DFT results

compound & space group & case & functional & remark & result \\
\hline
cubic Co$_{2}$TiSi(111) & Fm$\bar{3}$m, #225 & terminated by Ti over Co & r²SCAN & - & E$_{vac}$ − E$_{F}$ 2.9 eV \\
Pm-3m TmTl(111) on R3m InSe(0001) & - & - & r2SCAN+rVV10 & this method failed a lab check: work of separation & separation work 1.56 J m⁻² \\
trigonal La$_{2}$Fe$_{3}$ & P$\bar{3}$m1, #164 & - & r2SCAN+rVV10 & - & d(log moment)/d(log volume) 0.16; bulk modulus B 17.8 GPa \\
V4CN3 & P2/m & - & MACE-MPA-0 (machine-learned potential) & - & softest optical mode frequency at q = 0 (negative if unstable) 127.8 cm⁻¹ \\
orthorhombic Fe$_{3}$Ni$_{4}$Rh & Pmma, #51 & - & r²SCAN & - & electronic DOS at the Fermi energy 0.66 per eV per atom \\
rhombohedral Y$_{8}$AuSe$_{4}$S$_{3}$ & R$\bar{3}$m, #166 & - & r²SCAN & - & cell volume per atom 23 Å^3/atom \\
orthorhombic Pr$_{2}$NCl$_{3}$ & Ibam, #72 & p-type transport & r2SCAN + SOC & - & maximum power factor per unit relaxation time (PF/τ) at 300 K 17 ×10¹⁰ W/(m K² s); maximum power factor per unit relaxation time (PF/τ) at 600 K 22 ×10¹⁰ W/(m K² s); maximum power factor per unit relaxation time (PF/τ) at 900 K 22 ×10¹⁰ W/(m K² s) \\
rhombohedral Cs$_{2}$Ti(BO$_{3}$)$_{2}$ & R$\bar{3}$m, #166 & - & HSE & - & theoretical E$_{gap}$ 3.7 eV \\